Computed values

Task: estimate the r2SCAN+rVV10 result for Li3Lu2Te4 (R-3m).
Answer: ωp,mid/ωp,max (principal values) 1

Q: What does r2SCAN meta-GGA give for PtAu3Al8 (Pm-3m)?
A: The ωp,mid/ωp,max (principal values) is 1.

Task: estimate the r2SCAN+rVV10 result for K2CaHg (Pbcm).
Answer: ωp,mid/ωp,max (principal values) 0.98

Q: What does r2SCAN meta-GGA give for half-Heusler MgPdSb?
A: The ωp,mid/ωp,max (principal values) is 1.

Q: What does r2SCAN+rVV10 give for Na7InS3 (I4/mmm)?
A: The ωp,mid/ωp,max (principal values) is 1.

Q: What does r2SCAN+rVV10 give for Ca2MgN (R-3m)?
A: The ωp,mid/ωp,max (principal values) is 1.

Task: estimate the r2SCAN meta-GGA result for BaCu2Ga (R-3m).
Answer: ωp,mid/ωp,max (principal values) 1

Task: estimate the r2SCAN+rVV10 result for KAc5Te6S6 (Pmm2).
Answer: ωp,mid/ωp,max (principal values) 1